| formula | space group | functional | unscreened plasma frequency [eV] | square root of the mean-square Fermi velocity [×10⁵ m/s] | ρ0λ product [×10⁻¹⁶ Ω m²] | smallest principal plasma frequency [eV] | largest intraband plasma frequency [eV] | product of bulk resistivity and mean free path (ρ0λ) along the optimal axis [×10⁻¹⁶ Ω m²] |
|---|---|---|---|---|---|---|---|---|
| CrNi₉Sb₂ | P4/mmm | DFT (r2SCAN) | 2.42 | 2.03 | 19.3 | 2.29 | 2.48 | 17.6 |
| Fe5IrPt4 | Pmmm | DFT (r2SCAN) | 3.22 | 3.73 | 19.0 | 2.38 | 4.35 | 10.7 |
| Sc₄PtIn₃ | P4/mmm | DFT (r2SCAN) | 3.75 | 4.27 | 16.8 | 2.48 | 4.25 | 13.7 |
| CaSc₂Pd₄Ge₄ | Immm | DFT (r2SCAN) | 2.87 | 4.37 | 28.2 | 2.26 | 3.71 | 18.3 |
| EuAgSb | P6₃/mmc | r²SCAN+rVV10 | 1.53 | 3.99 | 91.7 | 0.96 | 1.74 | 75.0 |
| Y₂Ni₄IrGe₃ | P-4m2 | DFT (r2SCAN) | 4.06 | 3.49 | 11.2 | 2.23 | 4.71 | 8.71 |
| SrZnIn₆ | P4/mmm | DFT (r2SCAN) | 5.08 | 9.68 | 19.8 | 3.32 | 5.76 | 16.1 |
| Ca₂Rh₄CuAs₃ | P-4m2 | DFT (r2SCAN) | 3.45 | 3.69 | 16.7 | 3.18 | 3.58 | 15.5 |
| Zr₄C₃ | C2/m | DFT (r2SCAN) | 3.18 | 4.30 | 21.9 | 2.76 | 3.69 | 16.8 |
| La₇Ni₃ | P6₃mc | DFT (r2SCAN) | 1.83 | 1.99 | 31.4 | 1.67 | 2.11 | 24.3 |
| Ta₅Nb₂Co₆ | R-3m | DFT (r2SCAN) | 2.08 | 1.60 | 20.2 | 1.61 | 2.27 | 17.1 |
| Sc₈Rh | I4/mmm | DFT (r2SCAN) | 2.27 | 2.16 | 22.7 | 2.01 | 2.73 | 16.4 |